Calculated properties

Sr5Cd4In (P4/mmm) / r²SCAN / reflectance (450 nm): 60 % / reflectance (550 nm): 60 % / reflectance (633 nm): 58 % / reflectance (650 nm): 57 %
Dy2Ni12P7 (P-6) / r²SCAN / reflectance (450 nm): 40 % / reflectance (550 nm): 46 % / reflectance (633 nm): 49 % / reflectance (650 nm): 49 %